First-principles data

- Co2AgCu [No. 8]: EAM (force field) unit-cell volume (32 atoms) 419.5 Å³
- GaAlN2 [Pmc21]: r2SCAN meta-GGA unit-cell volume 87.12 Å³, number of formula units Z 2
- NdAlSi [No. 109]: r2SCAN meta-GGA unit-cell volume (12 atoms) 260.2 Å³
- CuNiFeTe3 [No. 11]: r2SCAN+rVV10 unit-cell volume 266.5 Å³, number of atoms in the cell 12
- ScInAlN3 [No. 156]: SevenNet-0+D3(BJ) (machine-learned potential) unit-cell volume 64.67 Å³, number of atoms in the cell 6
- CuAgAu2In2Al2Te8 [C2]: LC-ωPBE unit-cell volume 950.1 Å³, number of atoms in the cell 32
- titanium nitride: vdW-DF-C09 unit-cell volume (Z = 4) 75.24 Å³, volume per atom 9.405 Å³
- zirconium silicate [No. 5]: MACE-MPA-0 (machine-learned potential) unit-cell volume (24 atoms) 471.8 Å³